## Ca3Rh4Ge4 (I-43m)
DFT-r2SCAN results
net magnetic moment μ: 0.0 μ_B/atom

## Hf5MnRh4 (110) (P4/mmm), 4.5 Å thick film
DFT-HSE06 results
net magnetic moment μ: 0.2 μ_B/atom